DFT results

compound, space group, theory, result
MnFe7, Fm-3m, MEAM (force field), volume of the unit cell (32 atoms) 379.0 Å³
rhombohedral MgPtO3, R3c, vdW-DF-cx, "volume of the unit cell (hexagonal axes, 30 atoms) 317.4 Å³"
rhombohedral K2PbSe2O8, R-3m, PET-OMat-S+D3(BJ) (machine-learned potential), "volume of the unit cell (hexagonal axes, 39 atoms) 607.1 Å³"
tetragonal Al2Y, I4/mmm, GGA-PBEsol, volume of the unit cell 123.2 Å³; number of atoms in the cell 6
monoclinic Na2S2O5, P2_1/m, GGA-PBEsol, volume of the unit cell 253.9 Å³; number of formula units Z 2
monoclinic C9H13NO3, P2_1, r2SCAN+rVV10, volume of the unit cell (52 atoms) 436.3 Å³
cubic Ni, Im-3m, DFT-LDA, volume of the unit cell 20.07 Å³; number of atoms in the cell 2
MnFeSb6, C2/m, r2SCAN+rVV10, volume of the unit cell 791.7 Å³; number of formula units Z 4
tetragonal Ta2In, I4/mmm, HSE, volume of the unit cell (Z = 2) 114.8 Å³
GaAl2As3, I-4m2, GFN1-xTB (tight binding), volume of the unit cell (Z = 2) 269.3 Å³; volume per atom 22.44 Å³
monoclinic MgZr5N6, C2/m, r²SCAN, volume of the unit cell (24 atoms) 283.2 Å³
tetragonal K2GaH5, P4/mmm, HISS, volume of the unit cell 122.6 Å³; number of formula units Z 1
trigonal Bi3Te2Se, P-3m1, r2SCAN+rVV10, volume of the unit cell (Z = 2) 400.1 Å³
TiS2, Pca21, GGA-PBEsol, volume of the unit cell (12 atoms) 200.7 Å³
tetragonal MnCuAl2, P4/mmm, MACE-MPA-0 (machine-learned potential), volume of the unit cell (4 atoms) 52.59 Å³
tetragonal SrY3Mg4, P4/mmm, HSE, volume of the unit cell 238.2 Å³; number of atoms in the cell 8
tetragonal K2HgSiTe4, I-42m, PET-MAD-S 1.6 (machine-learned potential), volume of the unit cell 533.9 Å³; number of atoms in the cell 16
tetragonal LaZnSb2, P4/nmm, DFT-LDA, volume of the unit cell 199.5 Å³; number of atoms in the cell 8
hexagonal MnCoSi, P6_3/mmc, GGA-PBEsol, volume of the unit cell 65.32 Å³; number of atoms in the cell 6
monoclinic AuAgPd2In2, Cm, BEEF-vdW, volume of the unit cell 223.1 Å³; number of atoms in the cell 12
trigonal SrCo2SbO6, P312, r2SCAN+U, volume of the unit cell (Z = 2) 270.8 Å³
tetragonal Cu4MnS4, I-42m, r²SCAN, volume of the unit cell 302.9 Å³; number of atoms in the cell 18; volume per atom 16.83 Å³
rhombohedral Pd3PbSnS2, R-3m, r²SCAN, "volume of the unit cell (hexagonal axes, Z = 3) 428.4 Å³; volume per atom 20.40 Å³"
hexagonal InCuSc2O4, P-6m2, DFT-LDA, volume of the unit cell 103.3 Å³; number of formula units Z 1